DFT results

At the r2SCAN level, monoclinic GaPd8Mg2 [C2/m] shows a volume-specific absorption cross-section σ_abs/V of a small sphere in H₂O (400–700 nm) of 19 μm²/μm³ and a volume-specific absorption cross-section σ_abs/V of a small sphere in H₂O (700–1350 nm) of 4.8 μm²/μm³. At the r2SCAN level, Ni3PtGa4 [R3] shows a volume-specific absorption cross-section σ_abs/V of a small sphere in H₂O (400–700 nm) of 13 μm²/μm³ and a volume-specific absorption cross-section σ_abs/V of a small sphere in H₂O (700–1350 nm) of 4.7 μm²/μm³. According to r2SCAN, Ca2GaGe [P21/m] has a volume-specific absorption cross-section σ_abs/V of a small sphere in H₂O (400–700 nm) of 14 μm²/μm³ and a volume-specific absorption cross-section σ_abs/V of a small sphere in H₂O (700–1350 nm) of 5.3 μm²/μm³. According to r2SCAN, CaAuZn4 [Cmcm] has a volume-specific absorption cross-section σ_abs/V of a small sphere in H₂O (400–700 nm) of 17 μm²/μm³ and a volume-specific absorption cross-section σ_abs/V of a small sphere in H₂O (700–1350 nm) of 2.2 μm²/μm³. At the r2SCAN level, monoclinic Y6N3SeS2 [C2/m] shows a volume-specific absorption cross-section σ_abs/V of a small sphere in H₂O (400–700 nm) of 23 μm²/μm³ and a volume-specific absorption cross-section σ_abs/V of a small sphere in H₂O (700–1350 nm) of 13 μm²/μm³. According to r2SCAN, Rh2SbAs [Pmc21] has a volume-specific absorption cross-section σ_abs/V of a small sphere in H₂O (400–700 nm) of 13 μm²/μm³ and a volume-specific absorption cross-section σ_abs/V of a small sphere in H₂O (700–1350 nm) of 4.8 μm²/μm³. At the r2SCAN level, cubic GaCuNb6 [Pm-3] shows a volume-specific absorption cross-section σ_abs/V of a small sphere in H₂O (400–700 nm) of 11 μm²/μm³ and a volume-specific absorption cross-section σ_abs/V of a small sphere in H₂O (700–1350 nm) of 3.6 μm²/μm³. According to r2SCAN, tetragonal Ni2LaGe3 [I4/mmm] has a volume-specific absorption cross-section σ_abs/V of a small sphere in H₂O (400–700 nm) of 16 μm²/μm³ and a volume-specific absorption cross-section σ_abs/V of a small sphere in H₂O (700–1350 nm) of 7.1 μm²/μm³.